DFT results

tetragonal BrLi4O4P (P4/nmm) was studied in PBE, where its magnetization M equals 0.00 μB per atom.
Within HSE06@PBE, orthorhombic Al4O10SiSn (Amm2) is found to have a theoretical bandgap energy of 5.53 eV.
Within r2SCAN, triclinic Ge3O10Ti2 (P1) is found to have a cell volume per atom of 9.8 Å³ per atom.
perovskite CdHfO3 was studied in r2SCAN, where its magnetization M equals 0.00 μB per atom.
tetragonal ordered W0.25Mo0.75 (P4/mmm) was studied in PBE, where its cell volume per atom equals 15.8 Å³ per atom.
As measured, K3AlF6 (I41/a) has a formation enthalpy of -3358.1 kJ/mol, or -3.4804 eV/atom. K3AlF6 (Fm-3m) was studied in r2SCAN, where its formation energy from the elements equals -3.42 eV per atom.
Within HSE06, RbAlF4 (P4/mbm) is found to have a theoretical bandgap energy of 9.52 eV.
Within r2SCAN, tetragonal AgGaS4Si (I-4) is found to have a r2SCAN-calculated ε_inf of 5.53.
triclinic Hf5Lu2O13 (P1) was studied in HSE06, where its theoretical minimum direct band gap equals 6.13 eV, its density equals 10.31 g/cm³ and its signed distance to the hull of all other phases (positive above) equals 8 meV atom⁻¹.
Within r2SCAN, tetragonal O4PoSi (I4_1/amd) is found to have a formation energy from the elements of -2.02 eV per atom.
Within HSE06, NaH (Fm-3m) is found to have a theoretical bandgap energy of 4.87 eV.
cubic CeOSe (F-43m) was studied in HSE06, where its theoretical bandgap energy equals 1.97 eV.